crystal & symmetry & functional & volume of the conventional unit cell [Å³] & number of atoms in the cell \\
\hline
Sr$_{3}$Au$_{4}$Si$_{4}$ & Immm, no. 71 & r2SCAN meta-GGA & 489.7 & 22 \\